Computed values

Q: What does DFT (r2SCAN) give for Mn12Tm [I-4m2]?
A: The elastic shear modulus is 62.3 GPa, the elastic modulus is 143 GPa, the Poisson ratio (ν) is 0.15, the D_calc is 6.73 g/cm³, the inverse volume compressibility is 67.8 GPa and the universal elastic anisotropy (AU) is 0.30.

Q: What does DFT (r2SCAN) give for Au4InSc [C2/m]?
A: The elastic shear modulus is 32.1 GPa, the elastic modulus is 88.2 GPa, the Poisson ratio (ν) is 0.37, the D_calc is 14 g/cm³, the inverse volume compressibility is 112 GPa and the universal elastic anisotropy (AU) is 2.0.

Task: estimate the DFT (r2SCAN) result for alpha-disodium molybdate.
Answer: elastic shear modulus 33.5 GPa, elastic modulus 84.6 GPa, Poisson ratio (ν) 0.26, D_calc 3.67 g/cm³, inverse volume compressibility 59.9 GPa and universal elastic anisotropy (AU) 0.09
As measured, it has a density of 3.5 g/cm³.

Q: What does DFT (r2SCAN) give for Ca5V3O12Cl [P63/m]?
A: The elastic shear modulus is 34.7 GPa, the elastic modulus is 90.0 GPa, the Poisson ratio (ν) is 0.30, the D_calc is 3.22 g/cm³, the inverse volume compressibility is 71.7 GPa and the universal elastic anisotropy (AU) is 0.11.